YRhC (space group P4_2/mmc, No. 131) (using the YCoC cell parameters) was studied in r2SCAN, where its mean distance to the closest neighbouring atom equals 2.047 angstrom and its average of the 2 shortest interatomic distances from the Rh site equals 1.817 angstrom. Within r2SCAN, Ti3Nb2 (001) (space group I4/mmm, No. 139) (7.3-Å-thick slab) is found to have a mean distance to the closest neighbouring atom of 2.808 angstrom, a film thickness (nucleus to nucleus) of 5.729 angstrom and a shortest interatomic contact of 2.794 angstrom. RbScTe2 (space group P63/mmc) (on the lattice of RbYTe2) was studied in r2SCAN, where its mean distance to the closest neighbouring atom equals 3.219 angstrom and its average of the 6 shortest interatomic distances from the Sc site equals 3.041 angstrom. RbSrSb (space group P4/nmm, No. 129) (using the RbSrAs cell parameters) was studied in HSE06, where its mean distance to the closest neighbouring atom equals 3.281 angstrom and its average of the 5 shortest interatomic distances from the Sb site equals 3.257 angstrom. Within r2SCAN, PbO2 (100) (space group C2/m, No. 12) (7.8-Å-thick slab) is found to have a mean distance to the closest neighbouring atom of 2.132 angstrom, a film thickness (nucleus to nucleus) of 7.101 angstrom and a shortest interatomic contact of 2.116 angstrom. A sheet of Bi2SSeI2 (space group Pm) (1 layer) was studied in HSE06+D3, where its mean distance to the closest neighbouring atom equals 2.878 angstrom, its vertical distance between the top and bottom atoms equals 3.981 angstrom, its lattice constant a equals 4.201 angstrom and its unit-cell edge length b equals 7.395 angstrom. Cd2Hg3STe4 (010) (space group Cm, No. 8) (4.5-Å-thick slab) was studied in r2SCAN, where its mean distance to the closest neighbouring atom equals 2.656 angstrom, its film thickness (nucleus to nucleus) equals 3.257 angstrom and its shortest interatomic contact equals 2.480 angstrom. ScBiO2 (space group R-3m) (on the lattice of LuBiO2) was studied in r2SCAN, where its mean distance to the closest neighbouring atom equals 2.279 angstrom and its average of the 6 shortest interatomic distances from the Sc site equals 2.220 angstrom. Hf2TiMoSi2 (010) (space group P2_1/m, No. 11) (10.5-Å-thick slab) was studied in r2SCAN, where its mean distance to the closest neighbouring atom equals 2.592 angstrom, its film thickness (nucleus to nucleus) equals 9.076 angstrom and its shortest interatomic contact equals 2.495 angstrom. ZrPt3Se5Te3 (space group P3m1) (+0.75% shear strain between [11-20] and [1-100]) was studied in r²SCAN+rVV10, where its mean distance to the closest neighbouring atom equals 2.633 angstrom, its shortest center-to-vertex distance in the Se coordination polyhedron equals 2.533 angstrom and its longest Se–X distance (X = first-shell neighbor) equals 2.567 angstrom. Within HSE06, double perovskite NaLa2TaO6 (+2.25% [010]/[100] shear strain) is found to have a mean distance to the closest neighbouring atom of 2.096 angstrom, a shortest center-to-vertex distance in the Na coordination polyhedron of 2.299 angstrom and a longest Na–X distance (X = first-shell neighbor) of 2.425 angstrom. Ti4Rh5Al (110) (space group P4/mmm, No. 123) (8.2-Å-thick slab) was studied in r2SCAN, where its mean distance to the closest neighbouring atom equals 2.579 angstrom, its film thickness (nucleus to nucleus) equals 6.648 angstrom and its shortest interatomic contact equals 2.503 angstrom. Ti3Fe2Al (101) (space group P4/mmm, No. 123) (8.3-Å-thick slab) was studied in r2SCAN, where its mean distance to the closest neighbouring atom equals 2.484 angstrom, its film thickness (nucleus to nucleus) equals 6.994 angstrom and its shortest interatomic contact equals 2.283 angstrom. cubic double perovskite Ba2YNbO6 ((001) biaxial strain, ε∥ = +2.4%, ε⊥ = 0) was studied in r2SCAN, where its mean distance to the closest neighbouring atom equals 2.240 angstrom, its shortest center-to-vertex distance in the Y coordination polyhedron equals 2.236 angstrom and its longest Y–X distance (X = first-shell neighbor) equals 2.301 angstrom. Within r2SCAN, HfZrS3 (space group C2/m, No. 12) (uniaxial strain ∥ [100]: +2.4%, transverse dimensions constant) is found to have a mean distance to the closest neighbouring atom of 2.538 angstrom, a shortest center-to-vertex distance in the Zr coordination polyhedron of 2.570 angstrom and a longest Zr–X distance (X = first-shell neighbor) of 2.627 angstrom. ZrTiSiGe (010) (space group Pm, No. 6) (9.2-Å-thick slab) was studied in r2SCAN, where its mean distance to the closest neighbouring atom equals 2.554 angstrom, its film thickness (nucleus to nucleus) equals 7.718 angstrom and its shortest interatomic contact equals 2.457 angstrom.